DFT results

Zr5NbC5 [C2/m, #12], -0.75% [001] uniaxial strain by HSEsol → density of states within about 0.4 eV of the Fermi level 0.255 states/eV per atom, energy relative to the unstrained cell 0.955 meV/atom, uniaxial stress, positive in tension -2.996 GPa
Ca2PtAuN [P4/mmm, #123], C atom occupying a N lattice site (CN), substituted fraction x = 1/8 by HSE03 → density of states within about 0.4 eV of the Fermi level 0.359 states/eV per atom
BaFeF5 [C2/c, #15] by r²SCAN+U → calculated least direct gap 3.61 eV
In0.375Al0.625As–GaAs0.3125Sb0.6875 heterointerface, (001) orientation, at the in-plane lattice constant of InP by HSE06 + SOC → electron barrier from the first layer into the second -0.072 eV, hole barrier from the first layer into the second -0.887 eV, calculated first layer's gap 1.611 eV, calculated second layer's gap 0.652 eV